Computed values

DFT-r2SCAN gives Y11Pd4Zn9 in Cmmm an energy above hull of 36 meV/atom, a cohesive energy of 3.67 eV/atom, a states at Fermi level of 0.70 per eV per atom, an unenhanced Sommerfeld coefficient of 39.6 mJ/(mol K²) and a density of 6.29 g/cm³.

r2SCAN+rVV10 gives Yb₂GeSe₄ in No. 11 an energy above hull of 135 meV/atom, a cohesive energy of 4.10 eV/atom, a states at Fermi level of 0.76 per eV per atom, an unenhanced Sommerfeld coefficient of 12.53 mJ/(mol K²), a density of 7.03 g/cm³ and a formation energy with spin-orbit coupling of -1.326 eV/atom.

DFT-r2SCAN predicts that K₄PuF₁₀ in No. 87 has an energy above hull of 36 meV/atom, a cohesive energy of 4.07 eV/atom, a states at Fermi level of 0.38 per eV per atom, an unenhanced Sommerfeld coefficient of 13.5 mJ/(mol K²), a density of 3.77 g/cm³ and a formation energy with spin-orbit coupling of -3.064 eV/atom.

DFT-r2SCAN predicts that TiAu₂Zn in No. 123 has an energy above hull of 16 meV/atom, a cohesive energy of 3.63 eV/atom, a states at Fermi level of 0.50 per eV per atom, an unenhanced Sommerfeld coefficient of 4.76 mJ/(mol K²), a density of 12.92 g/cm³ and a formation energy with spin-orbit coupling of -0.400 eV/atom.

DFT-r2SCAN predicts that Ti₆OS₂ in No. 12 has an energy above hull of 63 meV/atom, a cohesive energy of 5.50 eV/atom, a states at Fermi level of 0.44 per eV per atom, an unenhanced Sommerfeld coefficient of 9.36 mJ/(mol K²) and a density of 5.00 g/cm³.

r2SCAN+rVV10 predicts that HgTi₂Se₄ in No. 12 has an energy above hull of 76 meV/atom, a cohesive energy of 4.10 eV/atom, a states at Fermi level of 0.17 per eV per atom, an unenhanced Sommerfeld coefficient of 2.87 mJ/(mol K²), a density of 5.33 g/cm³ and a formation energy with spin-orbit coupling of -1.030 eV/atom.

r2SCAN+rVV10 gives K4Np3TiS8 in R-3m an energy above hull of 37 meV/atom, a cohesive energy of 4.83 eV/atom, a states at Fermi level of 0.16 per eV per atom, an unenhanced Sommerfeld coefficient of 5.9 mJ/(mol K²), a density of 4.78 g/cm³ and a formation energy with spin-orbit coupling of -1.801 eV/atom.

DFT-r2SCAN gives Sr₃Nb₄O₁₂ in No. 204 an energy above hull of 2 meV/atom, a cohesive energy of 6.56 eV/atom, a states at Fermi level of 0.20 per eV per atom, an unenhanced Sommerfeld coefficient of 8.7 mJ/(mol K²) and a density of 5.37 g/cm³.

r2SCAN+rVV10 gives Ba₂YbInSe₅ in No. 36 an energy above hull of 0.0 meV/atom, a cohesive energy of 4.38 eV/atom, a states at Fermi level of 0.17 per eV per atom, an unenhanced Sommerfeld coefficient of 3.60 mJ/(mol K²), a density of 6.00 g/cm³ and a formation energy with spin-orbit coupling of -1.844 eV/atom.

DFT-r2SCAN predicts that FeCo₃ in No. 11 has an energy above hull of 36 meV/atom, a cohesive energy of 4.79 eV/atom, a states at Fermi level of 0.76 per eV per atom, an unenhanced Sommerfeld coefficient of 7.20 mJ/(mol K²) and a density of 8.64 g/cm³.

DFT-r2SCAN predicts that RhPt₂Cu in No. 65 has an energy above hull of 0.0 meV/atom, a cohesive energy of 5.29 eV/atom, a states at Fermi level of 0.81 per eV per atom, an unenhanced Sommerfeld coefficient of 7.64 mJ/(mol K²), a density of 16.46 g/cm³ and a formation energy with spin-orbit coupling of -0.118 eV/atom.

DFT-r2SCAN predicts that Fe₂Ni₈In in No. 12 has an energy above hull of 85 meV/atom, a cohesive energy of 4.50 eV/atom, a states at Fermi level of 0.67 per eV per atom, an unenhanced Sommerfeld coefficient of 17.4 mJ/(mol K²) and a density of 9.07 g/cm³.

DFT-r2SCAN gives Hf4Mo2C3As3 in C2/c an energy above hull of 20 meV/atom, a cohesive energy of 6.50 eV/atom, a states at Fermi level of 0.27 per eV per atom, an unenhanced Sommerfeld coefficient of 7.7 mJ/(mol K²), a density of 10.88 g/cm³ and a formation energy with spin-orbit coupling of -0.822 eV/atom.

DFT-r2SCAN predicts that Ba₂NiIrZn₆ in No. 166 has an energy above hull of 0.0 meV/atom, a cohesive energy of 2.79 eV/atom, a states at Fermi level of 0.24 per eV per atom, an unenhanced Sommerfeld coefficient of 5.7 mJ/(mol K²), a density of 7.09 g/cm³ and a formation energy with spin-orbit coupling of -0.322 eV/atom.

r2SCAN+rVV10 predicts that Ni₅GaSe₂ in No. 139 has an energy above hull of 0.0 meV/atom, a cohesive energy of 4.48 eV/atom, a states at Fermi level of 0.35 per eV per atom, an unenhanced Sommerfeld coefficient of 6.56 mJ/(mol K²) and a density of 7.49 g/cm³.

DFT-r2SCAN gives Ba₃Au₃Zn₈ in No. 12 an energy above hull of 83 meV/atom, a cohesive energy of 2.37 eV/atom, a states at Fermi level of 0.36 per eV per atom, an unenhanced Sommerfeld coefficient of 11.8 mJ/(mol K²), a density of 7.91 g/cm³ and a formation energy with spin-orbit coupling of -0.370 eV/atom.

DFT-r2SCAN predicts that Sc₂Mg₂Ag₂CdTl in No. 115 has an energy above hull of 2 meV/atom, a cohesive energy of 2.83 eV/atom, a states at Fermi level of 0.32 per eV per atom, an unenhanced Sommerfeld coefficient of 6.00 mJ/(mol K²), a density of 6.90 g/cm³ and a formation energy with spin-orbit coupling of -0.296 eV/atom.

DFT-r2SCAN gives MgNi5P in P4/mmm an energy above hull of 64 meV/atom, a cohesive energy of 4.35 eV/atom, a states at Fermi level of 0.60 per eV per atom, an unenhanced Sommerfeld coefficient of 9.94 mJ/(mol K²) and a density of 7.11 g/cm³.

DFT-r2SCAN gives KLi₆RhO₆ in No. 166 an energy above hull of 0.0 meV/atom, a cohesive energy of 4.06 eV/atom, a states at Fermi level of 0.20 per eV per atom, an unenhanced Sommerfeld coefficient of 6.4 mJ/(mol K²) and a density of 3.44 g/cm³.

DFT-r2SCAN predicts that NiPdZn₄ in No. 12 has an energy above hull of 52 meV/atom, a cohesive energy of 2.72 eV/atom, a states at Fermi level of 0.31 per eV per atom, an unenhanced Sommerfeld coefficient of 4.44 mJ/(mol K²) and a density of 9.00 g/cm³.

DFT-r2SCAN predicts that Cu3AuZn3 in P-1 has an energy above hull of 33 meV/atom, a cohesive energy of 2.89 eV/atom, a states at Fermi level of 0.28 per eV per atom, an unenhanced Sommerfeld coefficient of 4.55 mJ/(mol K²), a density of 10.41 g/cm³ and a formation energy with spin-orbit coupling of -0.110 eV/atom.

r2SCAN+rVV10 predicts that BaSrAu₂Bi₂ in No. 164 has an energy above hull of 0.0 meV/atom, a cohesive energy of 3.69 eV/atom, a states at Fermi level of 0.04 per eV per atom, an unenhanced Sommerfeld coefficient of 0.54 mJ/(mol K²), a density of 9.36 g/cm³ and a formation energy with spin-orbit coupling of -0.858 eV/atom.

DFT-r2SCAN predicts that AgZn₁₅ in No. 187 has an energy above hull of 5 meV/atom, a cohesive energy of 1.57 eV/atom, a states at Fermi level of 0.17 per eV per atom, an unenhanced Sommerfeld coefficient of 6.2 mJ/(mol K²) and a density of 7.93 g/cm³.

DFT-r2SCAN predicts that Ag4Au4Bi in I4/mmm has an energy above hull of 78 meV/atom, a cohesive energy of 3.04 eV/atom, a states at Fermi level of 0.31 per eV per atom, an unenhanced Sommerfeld coefficient of 6.48 mJ/(mol K²), a density of 14.06 g/cm³ and a formation energy with spin-orbit coupling of 0.028 eV/atom.